Calculated properties

PBEsol gives TaNb2C2 (space group C2/m) a volume of the conventional unit cell of 126.4 Å³, a number of atoms in the cell of 10 and a volume per atom of 12.64 Å³. PBEsol gives tetragonal CsAuI3 perovskite (space group I4/mmm) a volume of the conventional unit cell (20 atoms) of 791.2 Å³. HSE06 gives Sr2BaAl (space group P4mm) a volume of the conventional unit cell (4 atoms) of 183.1 Å³ and a volume per atom of 45.77 Å³. PET-MAD-S 1.6 (machine-learned potential) gives MgLa4Cu (space group P4/mmm) (remark: doubtful: it relaxed to a cell whose proportions differ from the given one's by over 8%) a volume of the conventional unit cell (Z = 1) of 183.8 Å³. PET-OMat-S (machine-learned potential) gives Ti2VRuN4 (space group P-6m2) a volume of the conventional unit cell of 76.46 Å³, a number of formula units Z of 1 and a volume per atom of 9.557 Å³. WC gives KHg4As3 (space group P4/mmm) a volume of the conventional unit cell (Z = 1) of 198.8 Å³. r2SCAN gives Na14Cd2O9 (space group P-3) a volume of the conventional unit cell of 367.5 Å³ and a number of formula units Z of 1. r2SCAN gives YGa2BN4 (space group P3m1) a volume of the conventional unit cell of 92.74 Å³ and a number of atoms in the cell of 8. r2SCAN predicts that Cu3ScO6 (space group P63mc) has a volume of the conventional unit cell of 215.2 Å³ and a number of formula units Z of 2. r2SCAN gives Ag4Cd4Ga3AlTe6Se6 (space group P1) a volume of the conventional unit cell of 695.8 Å³ and a number of formula units Z of 1. MACE-MPA-0 (machine-learned potential) gives Fe4CoPtNi2 (space group P4/mmm) a volume of the conventional unit cell of 99.76 Å³, a number of formula units Z of 1 and a volume per atom of 12.47 Å³. r²SCAN+rVV10 predicts that A15 Nb3Ga (space group Pm-3n) has a volume of the conventional unit cell (8 atoms) of 136.5 Å³ and a volume per atom of 17.06 Å³.